[rev-vdW-DF2] GeSbSe (C2/m): unit cell volume (12 atoms) = 337.4 Å³, volume per atom = 28.12 Å³
[hybrid DFT (HSE06)] AuSn2 (I4/mcm, No. 140) (remark: doubtful: it relaxed to a cell whose proportions differ from the given one's by over 8%): unit cell volume = 285.0 Å³, number of formula units Z = 4
[DFT (r2SCAN)] ScCsMo2O8 (P-3m1, No. 164): unit cell volume = 238.6 Å³, number of formula units Z = 1
[DFT-PBEsol] Cu9Cd2Ge (P4/mmm, No. 123): cell volume V = 155.1 Å³, number of atoms in the cell = 12
[DFT-PBEsol] GaAl4N2P3 (R3m): cell volume V (hexagonal axes, Z = 3) = 488.5 Å³, volume per atom = 16.28 Å³
[r2SCAN+rVV10] K3Nd2TmSe6 (C2/m, No. 12): unit-cell volume = 709.0 Å³, number of formula units Z = 2
[DFT (r2SCAN)] Ti2RhPtAl2 (P-6m2, No. 187): unit-cell volume (Z = 1) = 89.46 Å³
[DFT (r2SCAN)] Na2CaTi2O5 (C2/m, No. 12): conventional cell volume = 450.8 Å³, number of atoms in the cell = 40
[r2SCAN+SOC] matlockite (PbFCl): volume of the conventional unit cell = 122.3 Å³, number of formula units Z = 2, volume per atom = 20.38 Å³
[r2SCAN+D3(BJ)] Cs2O8IBr (I-4m2, No. 119): cell volume = 495.5 Å³, number of atoms in the cell = 24
[MS2] CrN2 (P-6m2): unit cell volume (Z = 1) = 23.46 Å³
[r2SCAN+D3(BJ)] CH3F2NOS (P-1, No. 2): unit cell volume (Z = 2) = 199.4 Å³